Ba8SrPt4 in C2/m was studied in r2SCAN meta-GGA, where its electronic DOS at the Fermi energy equals 0.52 per eV per atom.
Within r2SCAN meta-GGA, Fe₂Al in Cmcm, No. 63 is found to have an electronic DOS at the Fermi energy of 0.45 per eV per atom.
Within r2SCAN meta-GGA, Ti₃Rh₂Ir in P4/mmm, No. 123 is found to have an electronic DOS at the Fermi energy of 0.72 per eV per atom.
Within r2SCAN meta-GGA, La₃NiZn in C2/m, No. 12 is found to have an electronic DOS at the Fermi energy of 0.78 per eV per atom.
Ba₂PdAg in Fm-3m, No. 225 was studied in r2SCAN meta-GGA, where its electronic DOS at the Fermi energy equals 0.50 per eV per atom.
TaMoC in C2/m was studied in r2SCAN meta-GGA, where its electronic DOS at the Fermi energy equals 0.37 per eV per atom.
Within r2SCAN meta-GGA, BaPd₂Ga₂Al in Cmcm, No. 63 is found to have an electronic DOS at the Fermi energy of 0.42 per eV per atom.
Within r2SCAN+rVV10, Sr5In2Bi6 in Pbam is found to have an electronic DOS at the Fermi energy of 0.019 per eV per atom.
La₆Bi₂Sb₃Te in C2/m, No. 12 was studied in r2SCAN+rVV10, where its electronic DOS at the Fermi energy equals 0.23 per eV per atom.
Within r2SCAN+rVV10, Ca₂Y₃Se₆ in C2/m, No. 12 is found to have an electronic DOS at the Fermi energy of 0.24 per eV per atom.
Sr₂Pd₃In in P6₃/mmc, No. 194 was studied in r2SCAN meta-GGA, where its electronic DOS at the Fermi energy equals 0.49 per eV per atom.
La₄IrSi in P2₁/m, No. 11 was studied in r2SCAN meta-GGA, where its electronic DOS at the Fermi energy equals 0.94 per eV per atom.
Dy₅Ru₁₉P₁₂ in P-62m, No. 189 was studied in r2SCAN meta-GGA, where its electronic DOS at the Fermi energy equals 0.42 per eV per atom.
Within r2SCAN meta-GGA, La₂Pd₂Au in P4/mbm, No. 127 is found to have an electronic DOS at the Fermi energy of 0.76 per eV per atom.
TaNbGaC in P-6m2 was studied in r2SCAN meta-GGA, where its electronic DOS at the Fermi energy equals 0.40 per eV per atom.
Within r2SCAN meta-GGA, RhPtGe₂ in Pmn2₁, No. 31 is found to have an electronic DOS at the Fermi energy of 0.14 per eV per atom.
FrReBr6 in C2/c was studied in r2SCAN+rVV10, where its electronic DOS at the Fermi energy equals 0.55 per eV per atom.
Within r2SCAN meta-GGA, Ta4Rh5Ga in Pmmm is found to have an electronic DOS at the Fermi energy of 0.68 per eV per atom.
TiPd₁₄In in P4/mmm, No. 123 was studied in r2SCAN meta-GGA, where its electronic DOS at the Fermi energy equals 0.85 per eV per atom.
Within r2SCAN meta-GGA, CrRhPt₂ in I4/mmm, No. 139 is found to have an electronic DOS at the Fermi energy of 1.07 per eV per atom.
La2MnPd4As3 in P-4m2 was studied in r2SCAN meta-GGA, where its electronic DOS at the Fermi energy equals 0.44 per eV per atom.
Within r2SCAN meta-GGA, FeCoAl2 in P4/mmm is found to have an electronic DOS at the Fermi energy of 0.44 per eV per atom.
Within r2SCAN+rVV10, stannite-type Cu₂HgGeTe₄ is found to have an electronic DOS at the Fermi energy of 0.030 per eV per atom.
KMn2Cr3Te8 in C2/m was studied in r2SCAN+rVV10, where its electronic DOS at the Fermi energy equals 0.38 per eV per atom.